Simulation summary

YScPd$_2$ [No. 123]; r2SCAN; unit-cell volume 78.68 Å³; number of formula units Z 1
FeZrF7 [P4/mbm]; r2SCAN+U+rVV10; unit-cell volume 235.3 Å³; number of atoms in the cell 18
V$_6$CrSi [No. 200]; r2SCAN; unit-cell volume 103.3 Å³; number of formula units Z 1; volume per atom 12.91 Å³
TlLa2AlTa2O10 [C2/c]; r2SCAN; unit-cell volume 883.2 Å³; number of formula units Z 4; volume per atom 13.80 Å³